DFT results

Crystal	Space group	System	Functional	Remark	Result	measured
BaO₂ (barium dioxide)	Immm, #71	-	PBEsol+D3(BJ)	-	calculated minimum vertical band gap 1.940 eV	-
AuTeO₄	C2/m, #12	-	r²SCAN	-	shear modulus G 65.9 GPa; tensile modulus 165 GPa; Poisson's ratio 0.25; calculated density 8.36 g/cc; inverse volume compressibility 105 GPa; universal anisotropy index A^U 3.9	-
NbNiAs	Pnma, #62	-	r²SCAN with spin–orbit coupling	The undoped crystal's own electrons and holes change the coefficient by 10 μV/K or more up to 10²¹ per cm³ at 300 K, up to 10²¹ at 600 K and up to 10²¹ at 900 K, and the second set's often at heavier doping and lower temperature too. Those values, of which some even have their sign reversed, hang on the overlap, and on giving electrons and holes the same relaxation time. r2SCAN can close a real gap. HSE06 gives these bands no gap	undoped Seebeck coefficient at room temperature 14 μV K⁻¹; undoped Seebeck coefficient at 600 K 4 μV K⁻¹; undoped Seebeck coefficient at 900 K -2 μV K⁻¹	-
CdS (cadmium monosulfide)	P6₃mc, #186	-	r²SCAN and r²SCAN+rVV10	-	ordinary refractive index 2.335; refractive index for light polarized along the c axis 2.338	CdS (greenockite, P63mc): refractive index = 2.529 (at 589 nm, along c); CdS (phase not stated): refractive index = 2.46 (in the basal plane, hexagonal 6mm)
C₄H₇N₈NaO₃	P1̄, #2	conduction electrons	r²SCAN with spin–orbit coupling	-	S (300 K, doping 1e+18 cm⁻³) -677 μV K⁻¹; S (300 K, doping 1e+19 cm⁻³) -478 μV K⁻¹; S (300 K, doping 1e+20 cm⁻³) -281 μV K⁻¹; S (300 K, doping 1e+21 cm⁻³) -91 μV K⁻¹	-
Ni₆SnSi	P4/mmm, #123	-	r²SCAN	-	density of states at the Fermi level with spin-orbit coupling 0.49 per eV per atom	-
HfMnIr₂	Pmmm, #47	-	r²SCAN	-	shortest Mn–Ir distance 2.71 Å; shortest Hf–Ir distance 2.78 Å	-
YAlO2S	P4mm	-	r²SCAN	-	convex hull distance ΔE_hull 72 meV/atom; cohesive energy per atom 6.33 eV/atom; calculated density 4.10 g/cc	-
KBi₃O₄I₂	Amm2, #38	-	r²SCAN	-	principal EFG component V_zz at the K site 0.61 ×10²¹ V/m²; electric field gradient asymmetry η at the potassium nucleus 0.53; K quadrupolar coupling magnitude 0.882 MHz; highest ν_NQR(K) 0.462 MHz; principal EFG component V_zz at the O site -7.42 ×10²¹ V/m²; electric field gradient asymmetry η at the oxygen nucleus 0.30	-
Ac2BiIrO8	P-1	at 300 K	r²SCAN	-	lattice heat conductivity 6.3 W m-1 K-1; isotopically pure lattice thermal conductivity 6.3 W m-1 K-1; lattice thermal conductivity at a grain size of 100 nm 3.9 W m-1 K-1; lattice thermal diffusivity (D_lat) 3.1 mm²/s; isochoric volumetric heat capacity 2.04 MJ/(m³ K); heat-capacity-weighted mean anharmonic linewidth relative to frequency (%) 1.5	-
CoPaI₆	P3̄1m, #162	-	r²SCAN+U+rVV10	-	convex hull distance ΔE_hull 0.0 meV/atom; calculated density 5.69 g/cc; formation energy E_f calculated with spin–orbit coupling (SOC) -0.831 eV/atom	-
bilayer with SnO on top of MoSTe	-	-	r²SCAN+rVV10 with HSE06 band edges	this method failed a lab check: barrier for holes	valence band step from SnO to MoSTe 1.35 eV	-